Calculated properties

Calculations on the (110) surface of tetragonal Ag1 Al1 Sc2 (space group P4/mmm, No. 123) with r²SCAN+rVV10 yield a surface energy per unit area of 1.51 J/m2.
With r2SCAN meta-GGA, we obtain for the (211) surface of tetragonal Al12 La1 (space group I4/mmm, No. 139) a surface energy per unit area of 0.96 J/m2.
With r²SCAN+rVV10, we obtain for the (201) surface of orthorhombic Ge1 Te3 Y4 (space group Cmmm, No. 65) a surface energy per unit area of 0.69 J/m2.
Calculations on the (10-11) surface of trigonal F6 Li2 Zr1 (space group P-31m, No. 162) (9.5 Å slab) with PET-OMat-S (machine-learned potential) yield a surface energy per unit area of 0.33 J/m2.
With r²SCAN+rVV10, we obtain for the (110) surface of Cd2ZnSe2S (space group Cmc21) a surface energy per unit area of 0.49 J/m2.
Calculations on the (100) surface of tetragonal Ba1 Fe1 P2 Rh1 (space group I-4m2, No. 119) (5.8 Å slab) with SevenNet-0 (machine-learned potential) yield a surface energy per unit area of 0.88 J/m2.
With r2SCAN meta-GGA, we obtain for the (211) surface of cubic Al1 Ge1 V6 (space group Pm-3, No. 200) a surface energy per unit area of 2.23 J/m2.
Calculations on the (010) surface of orthorhombic ordered Cd0.2Zn0.8Te0.8Se0.2 (space group Imm2, No. 44) (top layer Zn, then Te, Te, Zn and CdSe) with r²SCAN+rVV10 yield a surface energy per unit area of 0.46 J/m2.
Calculations on the (0001) surface of CaScAsF2 (space group P3m1) with r2SCAN meta-GGA (remark: may be polar) yield a surface energy per unit area of 0.62 J/m2.
Calculations on the (010) surface of orthorhombic S1 Zr3 (space group Cmcm, No. 63) (top layer S, then 2 Zr) with r2SCAN meta-GGA yield a surface energy per unit area of 1.39 J/m2.
Calculations on the (100) surface of Nb3Sb2Te5 (space group I-43m) with r2SCAN meta-GGA yield a surface energy per unit area of 1.06 J/m2.
Calculations on the (331) surface of cubic Fe2 Ta1 (space group Fd-3m, No. 227) with r2SCAN meta-GGA yield a surface energy per unit area of 3.03 J/m2.
Calculations on the (100) surface of rock salt YAs (top layer YAs, then YAs) with r2SCAN meta-GGA yield a surface energy per unit area of 0.74 J/m2.
Calculations on the (010) surface of orthorhombic Pd1 Sc1 Zn1 (space group Cmcm, No. 63) with r2SCAN meta-GGA yield a surface energy per unit area of 1.46 J/m2.
Calculations on the (10-10) surface of hexagonal Sb3 Sn3 Y10 (space group P-62m, No. 189) with r2SCAN meta-GGA yield a surface energy per unit area of 1.05 J/m2.
With r2SCAN meta-GGA, we obtain for the (10-10) surface of H-phase Ti2AlN a surface energy per unit area of 1.87 J/m2.
With r2SCAN meta-GGA, we obtain for the (100) surface of tetragonal Hg2 S4 Si1 (space group I-42m, No. 121) (8.7 Å slab) a surface energy per unit area of 0.18 J/m2.
With r2SCAN meta-GGA, we obtain for the (101) surface of orthorhombic Cr4 Si5 Zr2 (space group Ibam, No. 72) (top layer Si, then Zr and Si) a surface energy per unit area of 1.79 J/m2.
Calculations on the (11-20) surface of hexagonal H1 Lu1 Te1 (space group P-6m2, No. 187) (3.9 Å slab) with HISS (remark: doubtful: it includes the strain energy of another functional's geometry) yield a surface energy per unit area of 0.46 J/m2.
Calculations on the (31-1) surface of monoclinic C3 Mo2 Y2 (space group C2/m, No. 12) (top layer Mo, then Y2C3) with r2SCAN meta-GGA yield a surface energy per unit area of 1.61 J/m2.
With r2SCAN meta-GGA, we obtain for the (211) surface of cubic Au7 Ni1 (space group Fm-3m, No. 225) (spin-restricted) a surface energy per unit area of 1.08 J/m2.
With SevenNet-0 (machine-learned potential), we obtain for the (110) surface of monoclinic Ag1 Bi2 F8 (space group C2/m, No. 12) (3.5 Å slab) a surface energy per unit area of 0.12 J/m2.
With r2SCAN meta-GGA, we obtain for the (11-1) surface of monoclinic Ca1 Co1 N2 Sr1 (space group C2/m, No. 12) a surface energy per unit area of 0.81 J/m2.
Calculations on the (100) surface of tetragonal Br4 Cs5 H1 (space group I4/mmm, No. 139) (10.1 Å slab) with r2SCAN meta-GGA yield a surface energy per unit area of 0.17 J/m2.